First-principles data

| Crystal | Space group | Functional | Result |
|---|---|---|---|
| Y2TeS | R-3m | SevenNet-l3i5 (machine-learned potential) | cell volume V (hexagonal axes) 305.1 Å³; number of atoms in the cell 12 |
| BaBeAsH | P3m1 | r2SCAN | unit-cell volume (Z = 1) 74.09 Å³ |
| CaZn2Bi2 | P-3m1 | PBEsol | volume of the conventional unit cell 133.5 Å³; number of formula units Z 1; volume per atom 26.71 Å³ |
| ScAlN2 | P3m1 | PBE | cell volume V 100.3 Å³; number of formula units Z 2; volume per atom 12.54 Å³ |
| Sr2CaOsO6 | P2_1/c | r2SCAN | cell volume V (20 atoms) 274.8 Å³; volume per atom 13.74 Å³ |
| Sc3BiSeO5 | P2_1/m | MACE-MPA-0 (machine-learned potential) | cell volume V (20 atoms) 299.1 Å³; volume per atom 14.96 Å³ |
| Ti2RhC | P6_3/mmc | r2SCAN | unit cell volume (Z = 2) 101.2 Å³ |
| RuIrGa2 | P4/mmm | r2SCAN | unit-cell volume (4 atoms) 54.40 Å³ |
| BaB2O3F2 | R32 | PBE | conventional cell volume (hexagonal axes) 294.0 Å³; number of atoms in the cell 24 |
| TiRhPdGa | F-43m | PET-OMat-S (machine-learned potential) | volume of the conventional unit cell (16 atoms) 238.1 Å³ |
| layered perovskite NaYTiO4 | P-42_1m | r2SCAN | volume of the conventional unit cell 349.4 Å³; number of atoms in the cell 28 |
| LiGe2N3 | Cmc21 | HSE06+D3 | unit cell volume (24 atoms) 256.8 Å³; volume per atom 10.70 Å³ |
| PdIn4 | I4/mmm | r2SCAN | unit cell volume (Z = 2) 245.7 Å³ |
| CoPd2 | Immm | r2SCAN | conventional cell volume 83.22 Å³; number of formula units Z 2 |
| SrAgBi | P6_3mc | PBEsol | unit cell volume (Z = 2) 169.3 Å³ |
| GaAl4Sb3As2 | R3m | r2SCAN | cell volume (hexagonal axes, 30 atoms) 803.6 Å³ |
| WMo2Se2S4 | P3m1 | HSE06+D3 | unit cell volume 156.8 Å³; number of atoms in the cell 9 |
| SrCa11 | P6/mmm | r2SCAN | cell volume V 535.1 Å³; number of atoms in the cell 12; volume per atom 44.59 Å³ |
| half-Heusler HfIrSb | F-43m | PBEsol | unit cell volume 245.6 Å³; number of atoms in the cell 12 |
| In6S7 | P21/m | MACE-MPA-0 (machine-learned potential) | cell volume (26 atoms) 626.5 Å³ |
| Bi4Si3O12 | I-43d | r2SCAN+rVV10 | unit cell volume (76 atoms) 1075 Å³ |
| Fe3Co4Ga | P-4m2 | r2SCAN | cell volume V 92.32 Å³; number of atoms in the cell 8 |
| TaIr3 | Pmmn | OFR2 | unit cell volume (8 atoms) 118.3 Å³; volume per atom 14.78 Å³ |
| Sr2Zn3Al4Si | P-4m2 | r2SCAN | unit cell volume (Z = 1) 204.4 Å³ |